{"compound": "cubic CsMgF3", "space_group": "Pm-3m", "method": "r2SCAN", "centroid of the occupied Cs p-projected density of states [eV]": -3.69, "p-band separation ΔE = E_bottom(F p) − E_top(Cs p) [eV]": -2.35}
{"compound": "double perovskite Cs2LiLuCl6", "method": "r2SCAN+rVV10", "centroid of the occupied Cs p-projected density of states [eV]": -5.68}
{"compound": "CsK2LaCl6", "space_group": "Fm-3m", "method": "r2SCAN+rVV10", "centroid of the occupied Cs p-projected density of states [eV]": -5.31}
{"compound": "Cs2KScF6", "space_group": "Fm-3m", "method": "r2SCAN", "centroid of the occupied Cs p-projected density of states [eV]": -4.39, "p-band separation ΔE = E_bottom(F p) − E_top(Cs p) [eV]": 2.08}